Compound	Symmetry	Method	Intralayer electron effective mass [m₀]	DOS effective mass md* of the conduction band [m₀]	Conduction band effective density of states Nc at 300 K [cm⁻³]	Energy of the next conduction band above the lowest one [eV]	Hole mass [m₀]	in-plane hole effective mass m*h,∥ [m₀]
Hf₂TiSe₆	C2/m	r2SCAN+rVV10	0.44	1.5	4.5e+19	0.44	0.29	0.20
GeSbSe	C2/m	r2SCAN+rVV10	0.37	0.92	2.2e+19	1.05	0.26	0.18